With r²SCAN+D3, we obtain for Mn3Ta2O8 (I41/a, tetragonal) (remark: D3 may have made this false; in its own antiferromagnetic order) a M_tot of 0.00 μB per formula unit.

Calculations on V2FeNi5 (Cmmm) with r2SCAN (remark: doubtful; another spin order may be lower) yield a M_tot per f.u. of 1.82 μB.

With r2SCAN, we obtain for GdAlH6 (R-3m, rhombohedral) a magnetic moment of 0.00 μB/formula unit.

With r²SCAN+rVV10, we obtain for Zr2Si (I4/mcm, tetragonal) a net magnetic moment of 0.00 μB/formula unit.

Calculations on CaCuCl4 (I4/mcm, tetragonal) with HSE06 (remark: another spin order may be lower) yield a total magnetic moment per formula unit of 1.00 μB.

Calculations on LiZn2GeO4 (I-42m, tetragonal) with r2SCAN yield a total magnetic moment of 0.00 μB/formula unit.

With r2SCAN, we obtain for PdRhGeO6 (P42nm, tetragonal) a magnetic moment of 1.00 μB/formula unit.

Calculations on CeEu2Si4 (Immm, orthorhombic) with r2SCAN yield a magnetic moment of 13.6 μB per formula unit.

Calculations on YNiO(PO4) (P-1) with r²SCAN+U+rVV10 yield a total spin moment of 0.00 μB per formula unit.

Calculations on CuTi2MoO6 (P-1, triclinic) with r²SCAN+U yield a magnetic moment of 3.0 μB/formula unit.

Calculations on L10 NiMn (P4/mmm) with PBE (remark: other calculations of this phase find no net moment) yield a total spin moment of 4.39 μB per formula unit.

Calculations on Cu15CoFe2Sc18O39 (P-62m, hexagonal) with r²SCAN+U (remark: the magnetic order is undecided) yield a total magnetic moment of 2.00 μB per formula unit.

Calculations on NdZn2GaGe (I4mm, tetragonal) with r2SCAN (remark: 4f moments left out) yield a net magnetic moment of 0.00 μB per formula unit.

Calculations on CaNiO3 (Pm-3m, cubic) with PBEsol (remark: doubtful; another spin order may be lower) yield a magnetic moment of 0.78 μB per formula unit.

Calculations on AuPuI6 (P-1, triclinic) with r²SCAN+rVV10 yield a total magnetic moment per formula unit of 0.00 μB.

Calculations on BeMoN2 (R3m, rhombohedral) with r2SCAN yield a magnetic moment per formula unit of 0.00 μB.

With r²SCAN+rVV10, we obtain for TlSe-type TlInTe2 a total spin moment of 0.00 μB/formula unit.

Calculations on ScFeGe3 (Pbcm, orthorhombic) with r2SCAN yield a net magnetic moment of 0.00 μB per formula unit.

With TM, we obtain for CrGeO4 (I41md, tetragonal) a total magnetic moment per formula unit of 2.00 μB.

With PBE, we obtain for ZrSi2 (Pnma, orthorhombic) a total magnetic moment of 0.00 μB per formula unit.

With PBE0, we obtain for Cr2GeC MAX phase (P63/mmc) (remark: in its own antiferromagnetic order) a magnetic moment of 0.00 μB/formula unit.

Calculations on GaSb24As7S48 (Cm, monoclinic) with r²SCAN+D4 yield a magnetic moment of 0.00 μB/formula unit.

Calculations on La3CuSiS7 (P63) with r²SCAN+rVV10 yield a total magnetic moment per formula unit of 0.00 μB.

Calculations on CaC2 (Pa-3, cubic) with PBE yield a total spin moment of 0.00 μB/formula unit.

With PBE, we obtain for KSb(BF4)F3 (P63, hexagonal) a net moment of 0.00 μB/formula unit.

Calculations on tetragonal FeTe with rev-vdW-DF2 (remark: other calculations of this phase find no net moment) yield a M_tot of 1.97 μB per formula unit.

With r²SCAN+rVV10, we obtain for Sc6IrSb2 (P-62m, hexagonal) (remark: the magnetic order is undecided) a total spin moment of 3.1 μB/formula unit.

Calculations on TbMnO3 (P63cm) with r2SCAN (remark: 4f moments left out; the magnetic order is undecided) yield a magnetic moment per formula unit of 1.33 μB.

Calculations on LiPdCl4 (P21/c, monoclinic) with r²SCAN+rVV10 yield a total spin moment per formula unit of 0.00 μB.

With r2SCAN, we obtain for GeSi3H2Cl2 (Pm) a net moment per formula unit of 0.00 μB.

With PBE0, we obtain for CsTaO3 (Pbcm, orthorhombic) a M_tot per f.u. of 0.00 μB.

With rMGGAC, we obtain for MoFeGaC (P-3m1, trigonal) (remark: other calculations of this phase find no net moment) a total magnetic moment per formula unit of 1.48 μB.